La5Sn4 (No. 64)
functional: r2SCAN
unit cell volume: 1220 Å³
number of atoms in the cell: 36